Crystal & Symmetry & Functional & Result \\
\hline
monoclinic BaSr$_8$CaSi$_4$Se$_8$ & P2$_1$/m & r2SCAN meta-GGA & unit cell volume 1324 Å³; number of atoms in the cell 44 \\
rhombohedral Mn$_2$Fe$_4$Co$_3$Sn & R3m & DFT (PBE) & conventional cell volume (hexagonal axes) 371.7 Å³; number of atoms in the cell 30 \\
orthorhombic LiN & Immm & r2SCAN meta-GGA & cell volume V (16 atoms) 143.2 Å³ \\
orthorhombic MgMn$_2$Se$_3$ & Immm & r2SCAN meta-GGA & unit cell volume 241.9 Å³; number of formula units Z 2 \\
cubic TlRbHgTe & F$\bar{4}$3m & SevenNet-0+D3(BJ) (machine-learned potential) & unit cell volume 553.8 Å³; number of formula units Z 4 \\
cubic TiAl$_3$ & - & MACE-MPA-0 (machine-learned potential) & volume of the conventional unit cell (Z = 1) 62.10 Å³ \\
orthorhombic TaNi$_3$ & Fmmm & HISS & unit cell volume (Z = 4) 188.5 Å³; volume per atom 11.78 Å³ \\
orthorhombic TiAu$_3$ & Fmmm & HSE06 hybrid DFT & unit cell volume 270.5 Å³; number of formula units Z 4; volume per atom 16.90 Å³ \\
triclinic C$_6$H$_{10}$Cl$_4$N$_4$Pd & P$\bar{1}$ & HSE06+D3 & unit cell volume 320.1 Å³; number of atoms in the cell 25 \\
rhombohedral NiSbO$_3$ & R$\bar{3}$ & r2SCAN+U & unit cell volume (hexagonal axes, 30 atoms) 325.5 Å³ \\
tetragonal SnAu$_2$InSb$_2$ & P$\bar{4}$m2 & PET-OMat-S (machine-learned potential) & volume of the conventional unit cell 158.0 Å³; number of formula units Z 1; volume per atom 26.33 Å³ \\
tetragonal Mn$_2$CoInN & P4/mmm & PET-OMat-S (machine-learned potential) & cell volume (5 atoms) 58.50 Å³; volume per atom 11.70 Å³ \\